Simulation summary

amorphous Ge23Te48Se29 (at.%) was studied in r2SCAN+rVV10 (remark: a learned potential made the glass), where its density equals 4.97 g/cc.